DFT results

- S₃Se₄TeTi₂Zr₂ (Pm): r²SCAN+D3(BJ) volume of the conventional unit cell (12 atoms) 282.3 Å³
- BrC₉Li₂ (P3̄m1): r2SCAN meta-GGA volume of the unit cell 282.2 Å³, number of formula units Z 2
- HgLaPb (P6₃mc): HSE06 hybrid DFT unit cell volume (6 atoms) 173.8 Å³
- MgO₃Ta (Pm3̄m): MACE-MPA-0 (machine-learned potential) volume of the unit cell 63.41 Å³, number of atoms in the cell 5
- Al₄As₄CdSe (R3m): r2SCAN meta-GGA volume of the unit cell (hexagonal axes) 715.5 Å³, number of formula units Z 3, volume per atom 23.85 Å³
- AlGaNi₂ (Fm3̄m): r2SCAN meta-GGA cell volume V 188.6 Å³, number of formula units Z 4, volume per atom 11.79 Å³
- HfZr2TiN4 (Pmm2): r2SCAN meta-GGA conventional cell volume 90.93 Å³, number of formula units Z 1
- Ga2SnGeS6 (Fdd2): vdW-DF-cx cell volume V 3734 Å³, number of formula units Z 16
- SrCo(TeO3)2 (P21/c): r²SCAN+U conventional cell volume (20 atoms) 293.8 Å³
- zinc-blende GaN (F-43m): r2SCAN meta-GGA unit cell volume (8 atoms) 91.50 Å³, volume per atom 11.44 Å³
- zinc-blende AlP (F4̄3m): MS2 volume of the conventional unit cell (8 atoms) 163.4 Å³, volume per atom 20.43 Å³
- ordered Ta₁.₅Nb₁.₅Pb (P4mm): r2SCAN meta-GGA cell volume 169.3 Å³, number of atoms in the cell 8, volume per atom 21.16 Å³
- LiOTeY (P4/nmm): r²SCANh conventional cell volume 154.6 Å³, number of formula units Z 2
- RuSi₂ (I4/mcm): r²SCAN+rVV10 unit-cell volume 167.3 Å³, number of formula units Z 4, volume per atom 13.94 Å³
- Ag₂InPt₅ (P4/mmm): r2SCAN meta-GGA unit-cell volume (Z = 1) 129.7 Å³
- MoN (Pm-3m): r2SCAN meta-GGA conventional cell volume (6 atoms) 68.64 Å³